Simulation summary

Crystal	Space group	System	Functional	Remark	Result
Li$_{7}$SbO$_{6}$	P1, triclinic	-	DFT-r2SCAN	-	distance to the next valence band 0.07 eV
(11$\bar{2}$0)-oriented In$_{3}$Ga$_{2}$As$_{4}$Sb surface	R3m, rhombohedral	8.5 Å film	HISS	-	theoretical band gap 1.76 eV
(110)-oriented Y$_{2}$RuZn$_{4}$ surface	P4/nmm, tetragonal	outermost layer half a layer of YZn$_{2}$, subsurface Zn	DFT-r2SCAN	-	tensile surface stress averaged over directions 0.7 N/m
Ba$_{2}$GaNbO$_{6}$	Fm$\bar{3}$m, cubic	oxygen vacancy ($\mathrm{V_{O}}$)	r2SCAN with HSE06 band edges	-	transition level above valence band (+2/+1) 3.28 eV; transition level below conduction band (+2/+1) 1.53 eV; transition level above valence band (+1/0) 3.45 eV; transition level below conduction band (+1/0) 1.36 eV; transition level above valence band (0/-1) 4.13 eV
Ba2SeS	R-3m	F on Se's site, in the growth that favours it most	r2SCAN+rVV10 with HSE06 band edges	further charges may be stable	formation energy with Fermi level at valence band top (charge +1) -2.05 eV; formation energy with Fermi level at valence band top (charge 0) 0.81 eV
NiScTeO$_{6}$	P4$_{2}$nm, tetragonal	-	r2SCAN+U	-	quadrupole coupling size (Sc) 15.8 MHz; highest NQR line (Sc) 3.38 MHz; field gradient Vzz (Te) 7.25 ×10²¹ V/m²; field gradient's asymmetry (Te) 0.71
Au$_{3}$SnP$_{7}$	P2$_{1}$/m, monoclinic	silicon on the phosphorus site ($\mathrm{Si_{P}}$), site 4f at 0.17 0.08 0.83	DFT-HSE06	-	transition level above valence band (0/-1) 0.02 eV; transition level below conduction band (0/-1) 0.46 eV
CuAu2AsO4	P1	-	DFT-HSE06	-	theoretical band gap 1.52 eV
Hf3VAl2C2	P3m1	-	TPSS	doubtful: the average over energy may be far from the value at the Fermi level itself, and can even change the other way	density of states within about 0.2 eV of the Fermi level 0.459 states/eV per atom
orthorhombic InPO$_{4}$(011)/cubic Si(100) stack	-	-	r2SCAN+rVV10	-	work of separation 1.85 J/m²; shortest distance across 1.71 Å; interface dipole 0.715 eV
SrCaAgBi	F$\bar{4}$3m, cubic	-	r2SCAN+rVV10	-	energy above hull 102 meV/atom; cohesive energy 3.16 eV/atom; density 6.25 g/cm³; formation energy with spin-orbit coupling -0.676 eV/atom
BeCdGe2As4	I-4	-	DFT-r2SCAN	-	powder d 137 pm/V; largest d with pump and harmonic polarised alike 187 pm/V; Miller ratio 0.079 pm/V
Ca5Ga2P6	Pbam	-	DFT-r2SCAN	-	nearest neighbours (P–P) 2.25 Å; nearest neighbours (Ga–P) 2.37 Å; nearest neighbours (Ca–P) 2.90 Å
BeCdSn$_{2}$P$_{4}$	I$\bar{4}$, tetragonal	neutral beryllium vacancy ($\mathrm{V_{Be}}$), Be-rich	DFT-r2SCAN	-	unrelaxed formation energy 3.31 eV; change of net moment 0.0 μB
Hf$_{2}$VPd$_{9}$	P4/mmm, tetragonal	neutral palladium on the hafnium site ($\mathrm{Pd_{Hf}}$), 24-atom cell, from the pure elements	DFT-HSE06	doubtful: it includes the strain energy of another functional's geometry	formation energy 4.21 eV
ditellurium pentoxide (Te$_{2}$O$_{5}$)	P2$_{1}$, monoclinic	-	G0W0@r2SCAN	-	theoretical least direct gap by G0W0, before the exciton 4.17 eV
ZnMnCr$_{4}$S$_{8}$	F$\bar{4}$3m, cubic	-	DFT-r2SCAN	-	elastic constant (C11) 132 GPa; elastic constant (C12) 69.8 GPa; elastic constant (C44) 50.7 GPa
Mg$_{3}$Pd$_{2}$In$_{2}$	R$\bar{3}$m, rhombohedral	-	DFT-r2SCAN	-	bulk modulus 76 GPa
VMoB$_{4}$	Immm, orthorhombic	-	DFT-r2SCAN	-	volume 8.3 Å³/atom
HfNi6Si4	R-3m	(11-23) surface, no spin	DFT-PBEsol	-	surface energy 2.08 J/m2
α-potassium bifluoride	-	mobile electrons	r2SCAN + spin-orbit coupling	-	highest power factor over relaxation time (300 K) 3.2 ×10¹⁰ W/(m K² s); highest power factor over relaxation time (600 K) 8.9 ×10¹⁰ W/(m K² s); highest power factor over relaxation time (900 K) 16 ×10¹⁰ W/(m K² s)
Li3FeIrO5	P-1	-	r2SCAN+U	-	Curie Weiss temperature 38 K
amorphous Ge18Ga5Te77	-	-	r2SCAN+rVV10	a learned potential made the glass	harmonic heat capacity (500 K) 0.215 J/(g K); harmonic heat capacity (600 K) 0.216 J/(g K)
rubidium tantalate (RbTaO$_{3}$)	Fd$\bar{3}$m, cubic	-	DFT-r2SCAN	-	electronic permittivity 4.18; lowest optical vibration at Γ 23 cm⁻¹; highest vibration at Γ, with the longitudinal shift 861 cm⁻¹; mean frequency of the polar vibrations 80 cm⁻¹